Computed values

[r²SCAN] orthorhombic Ag₂FeSnS₄ [Fmm2]: conventional cell volume (32 atoms) = 730.7 Å³
[r²SCAN] hexagonal LaScO₃ (lanthanum scandium oxide) [P6₃/mmc]: unit cell volume (Z = 2) = 150.8 Å³
[PET-OMat-S (machine-learned potential)] monoclinic Fe₂RuNi₂Cu [C2]: volume of the conventional unit cell (Z = 2) = 140.2 Å³, volume per atom = 11.68 Å³
[r²SCAN] WMnFe [Imma]: unit-cell volume (12 atoms) = 151.7 Å³
[optPBE-vdW] orthorhombic HfSn₂GeO₈ [Cmm2]: conventional cell volume (Z = 2) = 286.9 Å³
[r²SCAN] tetragonal TiAu₂ [I4/mmm]: cell volume = 101.2 Å³, number of formula units Z = 2, volume per atom = 16.87 Å³
[MACE-MPA-0 (machine-learned potential)] orthorhombic Mn₅Fe [Cmmm]: conventional cell volume = 132.4 Å³, number of atoms in the cell = 12
[r²SCAN] monoclinic Co₄Sn₅ [C2/m]: unit-cell volume = 3550 Å³, number of atoms in the cell = 144
[r²SCAN+rVV10] Cs4Rb2BiAs [P-6m2]: cell volume V = 395.6 Å³, number of formula units Z = 1
[GGA-PBEsol] orthorhombic Ta₃Nb₃Mo₂WMn₃ [Imm2]: conventional cell volume (Z = 2) = 364.7 Å³
[HSE] LaLuO3 [Pnma]: unit cell volume (20 atoms) = 293.4 Å³
[GGA-PBE] cubic LuAg₂In [Fm3̄m]: unit-cell volume = 330.1 Å³, number of atoms in the cell = 16, volume per atom = 20.63 Å³
[r²SCAN] monoclinic PbSn(BF₄)F₃ [Cc]: conventional cell volume = 638.4 Å³, number of formula units Z = 4
[DFT-LDA] InGaGe2O7 [Imma]: conventional cell volume = 431.3 Å³, number of formula units Z = 4
[r²SCAN] Ca5Au2N4 [P4/ncc]: volume of the unit cell (Z = 4) = 825.4 Å³, volume per atom = 18.76 Å³
[r²SCAN+rVV10] monoclinic ZrPt₂Se₅Te [Cm]: volume of the unit cell (18 atoms) = 439.4 Å³
[r²SCAN+U] MnSiO3 [C2/c]: conventional cell volume = 464.4 Å³, number of formula units Z = 8
[r²SCAN] cubic OsIr₇Al₈ [Pm3̄m]: volume of the conventional unit cell (Z = 1) = 214.1 Å³
[TM] tetragonal YTiMoIr₂ [I4̄m2]: conventional cell volume = 190.4 Å³, number of atoms in the cell = 10
[PET-MAD-S 1.6 (machine-learned potential)] hexagonal Zr₂CuAs₂ [P6₃/mmc]: volume of the unit cell = 179.9 Å³, number of formula units Z = 2
[GGA-PBEsol] hexagonal YPdGa [P6̄2m]: conventional cell volume = 171.5 Å³, number of atoms in the cell = 9
[GGA-PBE] Ce2ZnZrO6 [Fm-3m]: cell volume V = 535.7 Å³, number of atoms in the cell = 40
[HSEsol] NbWCu2Rh2 [Imm2]: volume of the unit cell (Z = 2) = 164.3 Å³, volume per atom = 13.70 Å³
[DFT-LDA] CsCl-type TiCu: cell volume V = 26.99 Å³, number of formula units Z = 1